1. SrRuO₃ [P2₁/m], temperature: 600 K: r2SCAN meta-GGA median speed (heat carriers along the worst direction) 2.0 km/s, median lifetime (heat carriers along the worst direction) 6.0 ps
2. Nb₂O₅ [C2]: r2SCAN meta-GGA (remark: has imaginary modes) electronic permittivity 6.25, refractive index 2.50, birefringence 0.414, reflectance below the gap 0.184, electronic polarisability 12.1 Å³ per formula unit, highest polar longitudinal frequency 834 cm-1; vs experimental value: Nb2O5 (B, C2/c): refractive index 2.64 (at 632.8 nm)